DFT results

compound, space group, system, method, result, measured
zinc-blende GaP, F-43m, -0.8% biaxial strain in the (001) plane, DFT (PBE), reciprocal of the direction-averaged inverse hole effective mass 0.217 m₀; E(ε) − E(0) 1.038 meV atom⁻¹; avg. in-plane stress (+ = tension) -1.005 GPa, unstrained GaP (F-43m): hole mass = 0.5 m_e (mean value)
yttrium thiophosphate, "I4̄, no. 82", -, DFT (PBEsol), reciprocal of the direction-averaged inverse hole effective mass 0.568 m₀; Voigt–Reuss–Hill shear modulus 17.02 GPa; Young's modulus (Voigt–Reuss–Hill average) 43.01 GPa; elastic stiffness c11 67.65 GPa; elastic stiffness c12 15.00 GPa, -